DFT results

Crystal; Space group; Method; Remark; Result
Sm4MgRh; F-43m; r2SCAN; -; "density of states at the Fermi level 0.70 per eV per atom; bare Sommerfeld coefficient 9.90 mJ/(mol K²); crystallographic density D_x 7.14 g/cm3"
amorphous Ta73Ni27; -; r2SCAN; "a learned potential made the glass; some cells are partly ordered"; "density of states at the Fermi level 0.85 per eV per atom; bare Sommerfeld coefficient 2.4 ×10⁻⁴ k_B/K per atom"
amorphous Zr29Y27Cu22Ti22 (at.%); -; r2SCAN; a learned potential made the glass; "density of states at the Fermi level 1.1 per eV per atom; bare Sommerfeld coefficient 3.0 ×10⁻⁴ k_B/K per atom"
Dy6FeTe2; P-62m; r²SCAN+rVV10; -; "density of states at the Fermi level 0.72 per eV per atom; bare Sommerfeld coefficient 15.21 mJ/(mol K²); crystallographic density D_x 9.06 g/cm3; total magnetic moment without the 4f contribution 0.88 μB per formula unit; ΔH_f (incl. SOC) -0.715 eV/atom"
Tb3Al; Pm-3m; r2SCAN; -; "density of states at the Fermi level 0.96 per eV per atom; bare Sommerfeld coefficient 9.08 mJ/(mol K²); crystallographic density D_x 7.77 g/cm3; total magnetic moment without the 4f contribution 0.72 μB per formula unit"
amorphous Zr65N35; -; r2SCAN; "a learned potential made the glass; some cells are partly ordered"; "density of states at the Fermi level 0.55 per eV per atom; bare Sommerfeld coefficient 1.6 ×10⁻⁴ k_B/K per atom"
amorphous Zr54Nb46 (at.%); -; r2SCAN; "a learned potential made the glass; some cells are partly ordered"; "density of states at the Fermi level 1.1 per eV per atom; bare Sommerfeld coefficient 3.0 ×10⁻⁴ k_B/K per atom"
amorphous Ta61Zr26N13 (at.%); -; r2SCAN; "a learned potential made the glass; some cells are partly ordered"; "density of states at the Fermi level 0.76 per eV per atom; bare Sommerfeld coefficient 2.2 ×10⁻⁴ k_B/K per atom"
amorphous W56Si5N39 (at.%); -; r2SCAN; a learned potential made the glass; "density of states at the Fermi level 0.37 per eV per atom; bare Sommerfeld coefficient 1.05 ×10⁻⁴ k_B/K per atom"
amorphous W60Ir40; -; r2SCAN; a learned potential made the glass; "density of states at the Fermi level 0.67 per eV per atom; bare Sommerfeld coefficient 1.9 ×10⁻⁴ k_B/K per atom"
amorphous Ni55Mo45 (at.%); -; r2SCAN; a learned potential made the glass; "density of states at the Fermi level 0.95 per eV per atom; bare Sommerfeld coefficient 2.6 ×10⁻⁴ k_B/K per atom"
BaSr2Ca; P2/m; r2SCAN; -; "density of states at the Fermi level 0.81 per eV per atom; bare Sommerfeld coefficient 7.60 mJ/(mol K²); crystallographic density D_x 2.64 g/cm3"
Ce6NbO12; R-3; r²SCAN+U; -; "density of states at the Fermi level 0.94 per eV per atom; bare Sommerfeld coefficient 42.0 mJ/(mol K²); crystallographic density D_x 6.45 g/cm3"
amorphous Zr51Ca28Ti16P5 (at.%); -; r2SCAN; "a learned potential made the glass; the alloy has partly unmixed"; "density of states at the Fermi level 1.1 per eV per atom; bare Sommerfeld coefficient 3.0 ×10⁻⁴ k_B/K per atom"
amorphous Ni44Au31P25 (at.%); -; r2SCAN; "a learned potential made the glass; the alloy has partly unmixed"; "density of states at the Fermi level 0.42 per eV per atom; bare Sommerfeld coefficient 1.19 ×10⁻⁴ k_B/K per atom"
amorphous Ni57.5Nb42.5 (at.%); -; r2SCAN; a learned potential made the glass; "density of states at the Fermi level 0.87 per eV per atom; bare Sommerfeld coefficient 2.4 ×10⁻⁴ k_B/K per atom"
Sm2Pd2In; P4/mbm; r2SCAN; -; "density of states at the Fermi level 0.54 per eV per atom; bare Sommerfeld coefficient 6.40 mJ/(mol K²); crystallographic density D_x 9.12 g/cm3"
amorphous Ni62Zr25Si13 (at.%); -; r2SCAN; a learned potential made the glass; "density of states at the Fermi level 0.64 per eV per atom; bare Sommerfeld coefficient 1.8 ×10⁻⁴ k_B/K per atom"
amorphous W58Ta37Y5 (at.%); -; r2SCAN; "a learned potential made the glass; some cells are partly ordered"; "density of states at the Fermi level 0.76 per eV per atom; bare Sommerfeld coefficient 2.2 ×10⁻⁴ k_B/K per atom"
amorphous Zr50Si31Ti19; -; r2SCAN; a learned potential made the glass; "density of states at the Fermi level 0.81 per eV per atom; bare Sommerfeld coefficient 2.3 ×10⁻⁴ k_B/K per atom"
amorphous Ni52Nb19Si29 (at.%); -; r2SCAN; a learned potential made the glass; "density of states at the Fermi level 0.59 per eV per atom; bare Sommerfeld coefficient 1.7 ×10⁻⁴ k_B/K per atom"
amorphous Ni63Ir28P9 (at.%); -; r2SCAN; "a learned potential made the glass; some cells are partly ordered"; "density of states at the Fermi level 1.3 per eV per atom; bare Sommerfeld coefficient 3.7 ×10⁻⁴ k_B/K per atom"
amorphous W61Si39 (at.%); -; r2SCAN; a learned potential made the glass; "density of states at the Fermi level 0.49 per eV per atom; bare Sommerfeld coefficient 1.4 ×10⁻⁴ k_B/K per atom"
amorphous Mo60Si40; -; r2SCAN; a learned potential made the glass; "density of states at the Fermi level 0.60 per eV per atom; bare Sommerfeld coefficient 1.7 ×10⁻⁴ k_B/K per atom"
amorphous Ti58Ca24W6Si12 (at.%); -; r2SCAN; "a learned potential made the glass; the alloy has partly unmixed"; "density of states at the Fermi level 1 per eV per atom; bare Sommerfeld coefficient 2.9 ×10⁻⁴ k_B/K per atom"
amorphous W71Al29 (at.%); -; r2SCAN; "a learned potential made the glass; some cells are partly ordered"; "density of states at the Fermi level 0.53 per eV per atom; bare Sommerfeld coefficient 1.6 ×10⁻⁴ k_B/K per atom"
amorphous W57Cu43; -; r2SCAN; "a learned potential made the glass; the alloy has partly unmixed; some cells are partly ordered"; "density of states at the Fermi level 0.58 per eV per atom; bare Sommerfeld coefficient 1.7 ×10⁻⁴ k_B/K per atom"
amorphous Ni45Hf31P24; -; r2SCAN; a learned potential made the glass; "density of states at the Fermi level 0.50 per eV per atom; bare Sommerfeld coefficient 1.4 ×10⁻⁴ k_B/K per atom"